Calculated properties

Task: estimate the r2SCAN, quasi-harmonic to first order, at constant pressure, with the electrons' part, if any result for Tb4MgGa6Al6 (space group Im-3m).
Answer: heat capacity at constant pressure at 300 K by r2SCAN 411 J/(mol K)

In experiments on unstrained MnSi (B20, P213), the Sommerfeld coefficient is 36.8 mJ/(mol K²) (polycrystal, zero field, 2-18 K fit including magnetic spin-wave term, relaxation calorimetry).
Q: What does PBEsol+DMFT give for MnSi (space group P213) (on the lattice of WSi)?
A: The electronic heat capacity coefficient γ is 35.68 mJ/(mol K²).

Q: What does r²SCAN give for Y3Ag4Zn2 (space group Amm2)?
A: The energy above hull is 52 meV/atom, the cohesive energy is 3.28 eV/atom, the states at Fermi level is 0.68 per eV per atom, the unenhanced Sommerfeld coefficient is 14.31 mJ/(mol K²) and the density is 7.22 g/cm³.

Task: estimate the r²SCAN result for Pt9CuAl2 (space group P4/mmm).
Answer: energy above hull 27 meV/atom, cohesive energy 5.69 eV/atom, states at Fermi level 0.87 per eV per atom, unenhanced Sommerfeld coefficient 24.6 mJ/(mol K²), density 17.72 g/cm³ and formation energy with spin-orbit coupling -0.485 eV/atom

Q: What does r2SCAN+rVV10 give for Ge–As–Se glass (35 at.% Ge, 5 at.% As and 60 at.% Se) (remark: a learned potential made the glass)?
A: The vibrational entropy at 300 K is 4.76 k_B per atom and the zero-point energy is 28.1 meV/atom.

Q: What does r²SCAN give for Sc2CuIn (space group P4/mmm)?
A: The energy above hull is 27 meV/atom, the cohesive energy is 4.00 eV/atom, the states at Fermi level is 0.63 per eV per atom, the unenhanced Sommerfeld coefficient is 5.92 mJ/(mol K²) and the density is 5.67 g/cm³.

Task: estimate the r²SCAN result for ThAu2Al2 (space group P4/nmm).
Answer: energy above hull 0.0 meV/atom, cohesive energy 4.77 eV/atom, states at Fermi level 0.36 per eV per atom, unenhanced Sommerfeld coefficient 4.30 mJ/(mol K²), density 11.22 g/cm³ and formation energy with spin-orbit coupling -0.813 eV/atom

Q: What does PBEsol+DMFT give for VFeCoRh (space group Pmmm)?
A: The electronic heat capacity coefficient γ is 22.500 mJ/(mol K²).

Task: estimate the r²SCAN result for La3IrIn3Si2 (space group P-62m).
Answer: energy above hull 93 meV/atom, cohesive energy 4.70 eV/atom, states at Fermi level 0.27 per eV per atom, unenhanced Sommerfeld coefficient 5.67 mJ/(mol K²), density 7.70 g/cm³ and formation energy with spin-orbit coupling -0.758 eV/atom

Q: What does r²SCAN give for Ta4Pt5Zn (space group P4/mmm)?
A: The energy above hull is 0.0 meV/atom, the cohesive energy is 6.86 eV/atom, the states at Fermi level is 0.37 per eV per atom, the unenhanced Sommerfeld coefficient is 8.7 mJ/(mol K²), the density is 18.61 g/cm³ and the formation energy with spin-orbit coupling is -0.685 eV/atom.

Q: What does r²SCAN give for LiInMo2O8 (space group C2/c)?
A: The isochoric heat capacity (50 K) is 28 J/(mol K), the isochoric heat capacity (100 K) is 89 J/(mol K), the isochoric heat capacity (200 K) is 175 J/(mol K), the isochoric heat capacity (298 K) is 221 J/(mol K), the isochoric heat capacity (600 K) is 274 J/(mol K) and the isochoric heat capacity (1000 K) is 289 J/(mol K).

Task: estimate the PBEsol+DMFT result for Ta2CrFe (space group P4_2/mmc).
Answer: electronic heat capacity coefficient γ 10.964 mJ/(mol K²)

Task: estimate the PBEsol+DMFT result for the (010) surface of RuCoCu2Al5 (space group Imm2) (t_film = 12.3 Å).
Answer: electronic heat capacity coefficient γ 15.318 mJ/(mol K²)

Measurements on TaC (Fm-3m) find a standard entropy of 10.11 cal/(mol K) (298 K).
Q: What does r2SCAN, harmonic give for TaC (space group P63/mmc)?
A: The ratio of the lowest phonon gap's upper edge to its lower by r2SCAN (1 if there is no gap) is 2.64, the zero-point energy by r2SCAN is 70.3 meV per atom and the vibrational entropy at 298 K by r2SCAN is 41.6 J/(mol K).

Q: What does r2SCAN+DMFT at 600 K with a fixed double counting give for Nd2Fe3CoSi4 (space group P4/nmm) (double counting: fixed, bands: r2scan, kelvin: 600) (remark: 4f levels left out)?
A: The magnetic ions' share of the states at the poorer edge of the gap by DMFT, taken as 0 if there is no gap or a wide band sets it is 0.00 % and the electronic heat capacity coefficient by DMFT is 51 mJ/(mol K²).

Q: What does r2SCAN+rVV10 give for RhSe (space group Cmcm)?
A: The energy above hull is 181 meV/atom, the cohesive energy is 4.52 eV/atom, the states at Fermi level is 0.88 per eV per atom, the unenhanced Sommerfeld coefficient is 4.16 mJ/(mol K²) and the density is 7.12 g/cm³.